DFT results

Formula & Space group & System & Theory & Result \\
\hline
V(BF$_{4}$)$_{2}$ & C2/m & - & r2SCAN+U+rVV10 & rms displacement at 298 K (F, a) 0.141 Å; rms displacement at 298 K (F, b) 0.171 Å; rms displacement at 298 K (F, c) 0.141 Å \\
LaSnGe & Cmcm & - & r²SCAN & field gradient Vzz (Ge) -13.0 ×10²¹ V/m²; field gradient's asymmetry (Ge) 0.67; quadrupole coupling size (Ge) 61.5 MHz; highest NQR line (Ge) 9.88 MHz \\
C$_{6}$H$_{10}$N$_{8}$O$_{12}$Sr & C2/c & - & r2SCAN+rVV10 shifted to the HSE06 gap & onset of direct absorption at 1 per μm 3.03 eV; computed onset above band gap 0.05 eV; onset of direct absorption at 10 per μm 3.15 eV; direct absorption at 589 nm 0.00 per μm; efficiency of an ideal solar cell 0.5 μm thick by direct absorption 4.1 % \\
MgAu$_{2}$O$_{4}$ & I4$_{1}$/a & holes in the valence band & HSE06+SOC & highest power factor over relaxation time (300 K) 52 ×10¹⁰ W/(m K² s); highest power factor over relaxation time (600 K) 89 ×10¹⁰ W/(m K² s); highest power factor over relaxation time (900 K) 110 ×10¹⁰ W/(m K² s) \\